First-principles data

GGA-PBEsol run on fluorite-type SrCl2 finished: cell volume V = 329.3 Å³, number of atoms in the cell = 12
r2SCANh run on BaThTe3 (barium thorium telluride) [Pnma, orthorhombic] finished: cell volume V = 780.4 Å³, number of atoms in the cell = 20, volume per atom = 39.02 Å³
r2SCAN+rVV10 run on RhInSe2Cl2 [P2_1/m, monoclinic] finished: cell volume V (12 atoms) = 283.9 Å³, volume per atom = 23.66 Å³
PET-OMat-S (machine-learned potential) run on Y3PtZn3Si2 (yttrium platinum zinc silicide) [P-62m, hexagonal] finished: cell volume V = 174.8 Å³, number of atoms in the cell = 9
MACE-MPA-0 (machine-learned potential) run on intermetallic Pd4Au5 [I4/mmm, tetragonal] finished: cell volume V (Z = 2) = 303.3 Å³
r2SCAN+rVV10 run on Mn2ReCl7 (manganese rhenium chloride) [C2, monoclinic] finished: cell volume V = 874.0 Å³, number of atoms in the cell = 40, volume per atom = 21.85 Å³
r2SCAN+rVV10 run on Li4CdAs2 [R3m] finished: cell volume V (hexagonal axes, Z = 3) = 351.1 Å³
GGA-PBE run on Li3Pb [Fm-3m] finished: cell volume V = 303.8 Å³, number of atoms in the cell = 16
r²SCAN run on Cd2Zn3Al [R-3m] finished: cell volume V (hexagonal axes) = 316.6 Å³, number of formula units Z = 3
PET-OMat-S (machine-learned potential) run on Ta3V3Sb2 (tantalum vanadium antimonide) [Pmm2, orthorhombic] finished: cell volume V (8 atoms) = 136.8 Å³, volume per atom = 17.09 Å³
PET-OMat-S (machine-learned potential) run on wurtzite CdSe [P63mc] finished: cell volume V = 119.6 Å³, number of formula units Z = 2
GFN1-xTB (tight binding) run on Pb3CdTe4 [Imma] finished: cell volume V = 956.5 Å³, number of formula units Z = 4, volume per atom = 29.89 Å³
r²SCAN run on Mn3Co4Ge (manganese cobalt germanide) [I4/mmm, tetragonal] finished: cell volume V = 183.7 Å³, number of atoms in the cell = 16
PBE+U run on Rb2Bi2Mn2O7 (rubidium bismuth manganese oxide) [P-3m1, trigonal] finished: cell volume V = 282.8 Å³, number of formula units Z = 1
PET-MAD-S 1.6 (machine-learned potential) run on CdZn4Se5 (cadmium zinc selenide) [I-4m2, tetragonal] finished: cell volume V (20 atoms) = 477.2 Å³
r²SCAN run on Fe53As (iron arsenide) [R32, rhombohedral] finished: cell volume V (hexagonal axes, Z = 3) = 1984 Å³
r²SCAN run on Y5SiS4 [I4/m, tetragonal] finished: cell volume V (Z = 2) = 440.0 Å³
PET-MAD-S 1.6 (machine-learned potential) run on Nb3S4 (niobium sulfide) [P6_3/m, hexagonal] finished: cell volume V = 273.8 Å³, number of atoms in the cell = 14, volume per atom = 19.55 Å³
r²SCAN run on In3GaTe4 (indium gallium telluride) [I-42m, tetragonal] finished: cell volume V = 515.0 Å³, number of atoms in the cell = 16, volume per atom = 32.19 Å³
r2SCAN+rVV10 run on CsK3Cu2P2 (cesium potassium copper phosphide) [Pm, monoclinic] finished: cell volume V = 217.4 Å³, number of formula units Z = 1
r²SCAN run on B2 InY finished: cell volume V = 52.91 Å³, number of formula units Z = 1
HSE run on intermetallic YNi7Al4 [Pm, monoclinic] finished: cell volume V (12 atoms) = 156.5 Å³
r²SCAN run on GaAl4Sb5 [I-4m2] finished: cell volume V (20 atoms) = 588.5 Å³
SevenNet-0 (machine-learned potential) run on SrY2O4 (strontium yttrium oxide) [Cmcm, orthorhombic] finished: cell volume V = 428.6 Å³, number of atoms in the cell = 28, volume per atom = 15.31 Å³